First-principles data

[PBEsol] SrLa2S2F4 (I4/mmm): theoretical smallest direct gap = 1.668 eV
[r2SCAN] BaHf2CuAs4 (Cmcm): permittivity at 633 nm (ε1) = 7.0, permittivity at 633 nm (ε2) = 17
[r2SCAN] GaVO4 (I-4): theoretical band gap = 3.8 eV
[r²SCAN+rVV10] CsAsPo2 (#166): energy above hull = 182 meV/atom, cohesive energy = 2.52 eV/atom, density = 6.87 g/cm³, formation energy with spin-orbit coupling = -0.296 eV/atom
[r²SCAN+U] LiScVO4 (#74): distance to the next valence band of its spin = 0.00 eV
[PET-OMAD-S (machine-learned potential)] Ba2TcSe4 (I4/mmm), -1.2% biaxial strain in the (100) plane: energy relative to the unstrained cell = 2.084 meV/atom, mean in-plane stress, positive in tension = -1.097 GPa
[HSE06 with spin–orbit coupling] Sn2Nb2O7 (#12), n-type carriers: Seebeck coefficient at 900 K (doping 1e+18 per cm³) = -783 μV/K, Seebeck coefficient at 900 K (doping 1e+19 per cm³) = -585 μV/K, Seebeck coefficient at 900 K (doping 1e+20 per cm³) = -388 μV/K, Seebeck coefficient at 900 K (doping 1e+21 per cm³) = -201 μV/K
[Stillinger-Weber (force field)] Zn5Se3Te2 (#160): lowest optical phonon at the zone centre (negative if imaginary) = 38.87 cm⁻¹